Computed values

Crystal  Space group  Theory  Result
Ti<sub>8</sub>NiRh<sub>3</sub>  P4/mmm, tetragonal  r2SCAN  energy above the hull (EAH) 4 meV atom⁻¹; atomisation energy per atom 5.44 eV/atom; density of states at the Fermi level 0.47 per eV per atom; bare electronic specific heat coefficient γ 13.4 mJ/(mol K²); ρ<sub>calc</sub> 6.91 g/cm3
BaNp2S4  Cmcm  r2SCAN+rVV10  energy above the hull (EAH) 26 meV atom⁻¹; atomisation energy per atom 5.68 eV/atom; density of states at the Fermi level 0.07 per eV per atom; bare electronic specific heat coefficient γ 1.19 mJ/(mol K²); ρ<sub>calc</sub> 6.46 g/cm3; formation enthalpy with spin-orbit coupling -2.104 eV/atom
ThRu<sub>3</sub>Si<sub>2</sub>  P6/mmm, hexagonal  r2SCAN  energy above the hull (EAH) 56 meV atom⁻¹; atomisation energy per atom 6.47 eV/atom; density of states at the Fermi level 0.52 per eV per atom; bare electronic specific heat coefficient γ 7.32 mJ/(mol K²); ρ<sub>calc</sub> 10 g/cm3; formation enthalpy with spin-orbit coupling -0.775 eV/atom
RbFeVSe<sub>3</sub>  P2<sub>1</sub>/m, monoclinic  r2SCAN  energy above the hull (EAH) 31 meV atom⁻¹; atomisation energy per atom 3.90 eV/atom; density of states at the Fermi level 0.22 per eV per atom; bare electronic specific heat coefficient γ 3.12 mJ/(mol K²); ρ<sub>calc</sub> 4.78 g/cm3
CrZn<sub>2</sub>Al  P4/mmm, tetragonal  r2SCAN  energy above the hull (EAH) 41 meV atom⁻¹; atomisation energy per atom 2.59 eV/atom; density of states at the Fermi level 0.28 per eV per atom; bare electronic specific heat coefficient γ 2.64 mJ/(mol K²); ρ<sub>calc</sub> 6.15 g/cm3
PaTe2Br2  C2/m  r2SCAN+rVV10  energy above the hull (EAH) 3 meV atom⁻¹; atomisation energy per atom 4.16 eV/atom; density of states at the Fermi level 0.39 per eV per atom; bare electronic specific heat coefficient γ 4.55 mJ/(mol K²); ρ<sub>calc</sub> 6.58 g/cm3; formation enthalpy with spin-orbit coupling -1.200 eV/atom
Zr<sub>4</sub>InSn  P4/mcc, tetragonal  r2SCAN  energy above the hull (EAH) 91 meV atom⁻¹; atomisation energy per atom 5.11 eV/atom; density of states at the Fermi level 0.72 per eV per atom; bare electronic specific heat coefficient γ 10.20 mJ/(mol K²); ρ<sub>calc</sub> 7.21 g/cm3; formation enthalpy with spin-orbit coupling -0.376 eV/atom
Mg<sub>3</sub>Pd  P6<sub>3</sub>/mmc, hexagonal  r2SCAN  energy above the hull (EAH) 26 meV atom⁻¹; atomisation energy per atom 2.70 eV/atom; density of states at the Fermi level 0.46 per eV per atom; bare electronic specific heat coefficient γ 4.32 mJ/(mol K²); ρ<sub>calc</sub> 3.84 g/cm3
Ba<sub>2</sub>PtCmO<sub>6</sub>  Fm-3m, cubic  r2SCAN  energy above the hull (EAH) 0.0 meV atom⁻¹; atomisation energy per atom 5.47 eV/atom; density of states at the Fermi level 0.98 per eV per atom; bare electronic specific heat coefficient γ 2.77 ×10⁻⁴ k_B/K per atom; ρ<sub>calc</sub> 8.97 g/cm3; M<sub>tot</sub> 6 μB per formula unit
Gd<sub>6</sub>C<sub>2</sub>O<sub>3</sub>N  C2/m, monoclinic  r2SCAN  energy above the hull (EAH) 0.0 meV atom⁻¹; atomisation energy per atom 6.45 eV/atom; density of states at the Fermi level 0.11 per eV per atom; bare electronic specific heat coefficient γ 3.2 mJ/(mol K²); ρ<sub>calc</sub> 9.12 g/cm3
ZrFeAl<sub>5</sub>  P4/mmm, tetragonal  r2SCAN  energy above the hull (EAH) 21 meV atom⁻¹; atomisation energy per atom 4.44 eV/atom; density of states at the Fermi level 0.41 per eV per atom; bare electronic specific heat coefficient γ 6.72 mJ/(mol K²); ρ<sub>calc</sub> 4.13 g/cm3
Ta<sub>8</sub>Al  I4/mmm, tetragonal  r2SCAN  energy above the hull (EAH) 57 meV atom⁻¹; atomisation energy per atom 7.53 eV/atom; density of states at the Fermi level 0.98 per eV per atom; bare electronic specific heat coefficient γ 20.88 mJ/(mol K²); ρ<sub>calc</sub> 15.26 g/cm3; formation enthalpy with spin-orbit coupling -0.058 eV/atom
Sc<sub>2</sub>IrSn  P4/mmm, tetragonal  r2SCAN  energy above the hull (EAH) 72 meV atom⁻¹; atomisation energy per atom 5.45 eV/atom; density of states at the Fermi level 0.55 per eV per atom; bare electronic specific heat coefficient γ 5.24 mJ/(mol K²); ρ<sub>calc</sub> 8.46 g/cm3; formation enthalpy with spin-orbit coupling -0.827 eV/atom
La<sub>2</sub>CuNiO<sub>6</sub>  P-1, triclinic  r2SCAN+U  energy above the hull (EAH) 24 meV atom⁻¹; density of states at the Fermi level 0.10 per eV per atom; bare electronic specific heat coefficient γ 2.4 mJ/(mol K²); ρ<sub>calc</sub> 7.22 g/cm3
Co2AlGe  P4/mmm  r2SCAN  energy above the hull (EAH) 77 meV atom⁻¹; atomisation energy per atom 4.47 eV/atom; density of states at the Fermi level 0.29 per eV per atom; bare electronic specific heat coefficient γ 2.68 mJ/(mol K²); ρ<sub>calc</sub> 7.77 g/cm3
Ba<sub>4</sub>NiAu  C2/c, monoclinic  r2SCAN  energy above the hull (EAH) 88 meV atom⁻¹; atomisation energy per atom 2.91 eV/atom; density of states at the Fermi level 0.85 per eV per atom; bare electronic specific heat coefficient γ 12.00 mJ/(mol K²); ρ<sub>calc</sub> 5.49 g/cm3; formation enthalpy with spin-orbit coupling -0.209 eV/atom
Ag<sub>3</sub>MnCl<sub>6</sub>  P2<sub>1</sub>/c, monoclinic  r2SCAN+U  energy above the hull (EAH) 29 meV atom⁻¹; density of states at the Fermi level 0.27 per eV per atom; bare electronic specific heat coefficient γ 6.4 mJ/(mol K²); ρ<sub>calc</sub> 4.46 g/cm3
CaSnRuO<sub>6</sub>  P-31c, trigonal  r2SCAN  energy above the hull (EAH) 107 meV atom⁻¹; atomisation energy per atom 4.92 eV/atom; density of states at the Fermi level 0.45 per eV per atom; bare electronic specific heat coefficient γ 9.54 mJ/(mol K²); ρ<sub>calc</sub> 5.01 g/cm3; formation enthalpy with spin-orbit coupling -1.728 eV/atom
YPd2Al2  I4/mmm  r2SCAN  energy above the hull (EAH) 62 meV atom⁻¹; atomisation energy per atom 4.77 eV/atom; density of states at the Fermi level 0.53 per eV per atom; bare electronic specific heat coefficient γ 6.25 mJ/(mol K²); ρ<sub>calc</sub> 6.38 g/cm3
NiCuAs  P4/nmm, tetragonal  r2SCAN  energy above the hull (EAH) 67 meV atom⁻¹; atomisation energy per atom 3.94 eV/atom; density of states at the Fermi level 0.62 per eV per atom; bare electronic specific heat coefficient γ 4.35 mJ/(mol K²); ρ<sub>calc</sub> 8.23 g/cm3
NiIrPt  P4mm, tetragonal  r2SCAN  energy above the hull (EAH) 46 meV atom⁻¹; atomisation energy per atom 5.86 eV/atom; density of states at the Fermi level 0.75 per eV per atom; bare electronic specific heat coefficient γ 5.31 mJ/(mol K²); ρ<sub>calc</sub> 18.32 g/cm3; formation enthalpy with spin-orbit coupling -0.036 eV/atom
Ba<sub>3</sub>Rh<sub>2</sub>Zn<sub>4</sub>  C2/m, monoclinic  r2SCAN  energy above the hull (EAH) 77 meV atom⁻¹; atomisation energy per atom 2.84 eV/atom; density of states at the Fermi level 0.47 per eV per atom; bare electronic specific heat coefficient γ 10.08 mJ/(mol K²); ρ<sub>calc</sub> 6.14 g/cm3
Cs<sub>2</sub>Li<sub>2</sub>NbTe<sub>4</sub>  C222, orthorhombic  r2SCAN+rVV10  energy above the hull (EAH) 55 meV atom⁻¹; atomisation energy per atom 3.40 eV/atom; density of states at the Fermi level 0.21 per eV per atom; bare electronic specific heat coefficient γ 4.41 mJ/(mol K²); ρ<sub>calc</sub> 4.49 g/cm3; formation enthalpy with spin-orbit coupling -0.999 eV/atom
CsRh2As2  I4/mmm  r2SCAN  energy above the hull (EAH) 0.0 meV atom⁻¹; atomisation energy per atom 4.19 eV/atom; density of states at the Fermi level 0.29 per eV per atom; bare electronic specific heat coefficient γ 3.40 mJ/(mol K²); ρ<sub>calc</sub> 6.76 g/cm3